Simulation summary

When 2H-zinc selenide is calculated with Stillinger-Weber (force field), the unit cell volume (4 atoms) is 91.09 Å³.

When RbAuSn3 (I4mm, #107) is calculated with r²SCAN, the unit cell volume is 290.2 Å³, the number of atoms in the cell is 10 and the volume per atom is 29.02 Å³.

When La2WH6 (Fm-3m, #225) is calculated with r²SCANh, the unit cell volume is 442.1 Å³ and the number of formula units Z is 4.

We ran SevenNet-l3i5 (machine-learned potential) on Ga2Al5Sb7 (R3m) and found that its unit cell volume (hexagonal axes) is 1265 Å³ and its number of formula units Z is 3.

We ran MS-B86bl on Ga4As3Sb (P-4m2, #115) and found that its unit cell volume is 198.8 Å³, its number of formula units Z is 1 and its volume per atom is 24.85 Å³.

When tausonite (strontium titanate) is calculated with PBE+U, the unit cell volume is 62.00 Å³ and the number of formula units Z is 1.

We ran GGA-PBEsol on Ga3AlP2SbAs (P1) and found that its unit cell volume is 363.6 Å³ and its number of formula units Z is 2.

We ran r²SCAN on SbNbO4 (I41/a, #88) and found that its unit cell volume (24 atoms) is 304.4 Å³ and its volume per atom is 12.68 Å³.